Simulation summary

Compound; Space group; Theory; Result
CaLaHOCl2; P4/nmm; r2SCAN; "unit-cell volume 220.4 Å³; number of formula units Z 2"
NiCuAl2; Cm; PBEsol; unit-cell volume (8 atoms) 99.39 Å³
GeSi4C5; R3m; SevenNet-l3i5 (machine-learned potential); "unit cell volume (hexagonal axes) 325.4 Å³; number of formula units Z 3; volume per atom 10.85 Å³"
trirutile lithium hexafluorogermanate; -; PBE; unit cell volume (Z = 2) 195.1 Å³
Ca2Si5N8; Cc; HSE06; "conventional cell volume 719.4 Å³; number of atoms in the cell 60"
Ba10CaLa; I4/mmm; rMS-RPBEl; "volume of the unit cell 1504 Å³; number of formula units Z 2; volume per atom 62.68 Å³"
Te3SO12; P21; r²SCAN+D4; "cell volume V (Z = 2) 382.4 Å³; volume per atom 11.95 Å³"
RhPt2; Immm; r2SCAN; cell volume (6 atoms) 88.60 Å³